First-principles data

Q: What does DFT-r2SCAN give for monoclinic Co4MnS8 (space group C2/m, No. 12)?
A: The elastic constant (C46) is -9.3 GPa.

Q: What does DFT-r2SCAN give for Zr4CuSi (space group P4/mcc)?
A: The elastic constant (C11) is 175 GPa, the elastic constant (C12) is 95.3 GPa, the elastic constant (C13) is 90.4 GPa, the elastic constant (C33) is 157 GPa and the elastic constant (C44) is 53.6 GPa.

Q: What does DFT-r2SCAN give for Pd4Al3 (space group R-3) (remark: elastically unstable)?
A: The elastic constant (C11) is 260 GPa, the elastic constant (C12) is 146 GPa, the elastic constant (C13) is 112 GPa, the elastic constant (C33) is 284 GPa, the elastic constant (C44) is 26.8 GPa and the elastic constant (C14) is -22.5 GPa.

Q: What does r²SCAN+U and HSE06 give for hexagonal Ba3Fe2TeO9 (space group P6_3mc, No. 186)?
A: The elastic constant (C11) is 212 GPa, the elastic constant (C12) is 91.0 GPa, the elastic constant (C13) is 61.7 GPa, the elastic constant (C33) is 250 GPa and the elastic constant (C44) is 44.4 GPa.

Task: estimate the r²SCAN+rVV10 result for InSeF (space group C2/m).
Answer: elastic constant (C46) -5.3 GPa

Task: estimate the DFT-r2SCAN result for cubic ordered Mg0.25Cd0.75O (space group P-43m, No. 215).
Answer: elastic constant (C11) 125 GPa, elastic constant (C12) 105 GPa and elastic constant (C44) 37.5 GPa

Q: What does DFT-r2SCAN give for L21 HoAg2In?
A: The elastic constant (C11) is 105 GPa, the elastic constant (C12) is 80.8 GPa and the elastic constant (C44) is 49.1 GPa.

Task: estimate the DFT-r2SCAN result for orthorhombic MnAl2 (space group Cmmm, No. 65).
Answer: elastic constant (C44) 80.6 GPa, elastic constant (C55) 90.6 GPa and elastic constant (C66) 78.5 GPa

Q: What does r²SCAN+rVV10 give for orthorhombic Sr3ScAs3 (space group Pnma, No. 62)?
A: The elastic constant (C44) is 32.6 GPa, the elastic constant (C55) is 27.7 GPa and the elastic constant (C66) is 23.4 GPa.

Q: What does DFT-r2SCAN give for BaCa3Pt (space group Pm-3m)?
A: The elastic constant (C11) is 50.2 GPa, the elastic constant (C12) is 17.2 GPa and the elastic constant (C44) is 12.7 GPa.

Q: What does DFT-r2SCAN give for Ba2PdSi3 (space group Fmmm)?
A: The elastic constant (C11) is 127 GPa, the elastic constant (C12) is 32.9 GPa, the elastic constant (C13) is 42.3 GPa, the elastic constant (C22) is 97.3 GPa, the elastic constant (C23) is 32.2 GPa and the elastic constant (C33) is 128 GPa.

Task: estimate the DFT-r2SCAN result for La2Ru2Ga2C (space group C2/m).
Answer: elastic constant (C44) 39.5 GPa, elastic constant (C55) 41.9 GPa, elastic constant (C66) 50.5 GPa, elastic constant (C15) -19.9 GPa, elastic constant (C25) -0.1 GPa and elastic constant (C35) 1.7 GPa